First-principles data

| crystal | space group | functional | result |
|---|---|---|---|
| Ag2HgSnSe2Te2 | Fmm2 | PET-OMAD-S (machine-learned potential) | unit cell volume 962.7 Å³; number of atoms in the cell 32 |
| Y₃ThBi₄ | Cmmm, No. 65 | r2SCAN+rVV10 | unit cell volume (Z = 2) 508.8 Å³ |
| cervantite (antimony tetroxide) | - | PBEsol | volume of the unit cell (24 atoms) 313.2 Å³ |
| CoPt₆Sn | P4/mmm, No. 123 | PBEsol | unit cell volume 120.9 Å³; number of atoms in the cell 8 |
| PbSn₅Se₆ | C2/m, No. 12 | r2SCAN+rVV10 | conventional cell volume 650.6 Å³; number of atoms in the cell 24; volume per atom 27.11 Å³ |
| LiMg₄RhF₁₂ | I4₁md, No. 109 | r²SCAN | conventional cell volume (72 atoms) 789.8 Å³; volume per atom 10.97 Å³ |
| TlAcTe₂ | P4/mmm, No. 123 | r2SCAN+rVV10 | unit cell volume 138.0 Å³; number of formula units Z 1; volume per atom 34.49 Å³ |
| Na6Mn5Se8 | C2 | r²SCAN | volume of the conventional unit cell (Z = 2) 958.7 Å³; volume per atom 25.23 Å³ |
| SnSb2Te4 | R-3m | rev-vdW-DF2 | volume of the unit cell (hexagonal axes) 684.3 Å³; number of atoms in the cell 21 |
| TiNbSn2As2 | P4mm | LDA | conventional cell volume (6 atoms) 114.7 Å³ |
| Ga₃ScO₆ | R32, No. 155 | PBEsol | unit-cell volume (hexagonal axes, Z = 6) 612.3 Å³ |
| In2B2PAsSb2 | Amm2 | PBEsol | unit-cell volume 352.5 Å³; number of atoms in the cell 16 |
| Ti₂WRu | Fm3̄m, No. 225 | PBEsol | volume of the unit cell (16 atoms) 236.0 Å³; volume per atom 14.75 Å³ |
| Co₁₄Al | P4₂/mnm, No. 136 | r²SCAN | cell volume V 330.6 Å³; number of formula units Z 2 |
| RuNiGeSi | Pm, No. 6 | LDA | cell volume V (8 atoms) 104.1 Å³ |
| WNi₄Ag₃ | I4/mmm, No. 139 | PBEsol | conventional cell volume 213.0 Å³; number of atoms in the cell 16 |
| ZrSc3N4 | Pm-3m | PET-OMAD-S (machine-learned potential) | unit cell volume 90.10 Å³; number of atoms in the cell 8 |
| CsAl3Si2F18 | P-3m1 | r²SCAN | conventional cell volume (Z = 1) 423.8 Å³ |
| Li₂TeO₄ (lithium tellurate) | Cmmm, No. 65 | r²SCAN | volume of the unit cell (14 atoms) 156.5 Å³ |
| CsKAs | P6₃/mmc, No. 194 | r2SCAN+rVV10 | unit cell volume 446.8 Å³; number of atoms in the cell 12 |
| Ga₄Al₃As₇ | R3m, No. 160 | PBEsol | unit cell volume (hexagonal axes, 42 atoms) 958.0 Å³ |
| Ni2CoCl6 | P-31m | PBE | unit cell volume (Z = 1) 215.9 Å³; volume per atom 23.99 Å³ |
| CuCd₂ScTe₄ | C2, No. 5 | HSE06 | cell volume V (16 atoms) 527.6 Å³; volume per atom 32.97 Å³ |
| LuCu₂InO₄ | P3̄m1, No. 164 | r²SCAN | conventional cell volume 112.6 Å³; number of atoms in the cell 8 |
| orthorhombic perovskite barium cerate | Pnma, No. 62 | r²SCAN | volume of the unit cell 326.8 Å³; number of formula units Z 4 |
| LiSr2Mg2ScN4 | P21 | r²SCAN | cell volume V 289.6 Å³; number of formula units Z 2 |
| Mg₂FeV₂O₈ | Cmce, No. 64 | PBE+U | unit cell volume 606.3 Å³; number of formula units Z 4 |
| ThCuSbO | P4/nmm | r²SCAN | unit cell volume 150.2 Å³; number of formula units Z 2 |
| PbGe₃Si₁₄C₂ | Pm, No. 6 | r²SCAN | cell volume V (Z = 1) 388.6 Å³ |
| ordered Si₀.₅Ge₀.₁₂₅Sn₀.₃₇₅ | Cm, No. 8 | r²SCAN | unit cell volume (16 atoms) 410.6 Å³; volume per atom 25.66 Å³ |
| Pr₂Co₃Al₉ | Cmcm, No. 63 | r²SCAN | unit cell volume 911.7 Å³; number of atoms in the cell 56 |
| YAlN₂ | I4₁/amd, No. 141 | SevenNet-l3i5 (machine-learned potential) | volume of the conventional unit cell (Z = 4) 192.6 Å³ |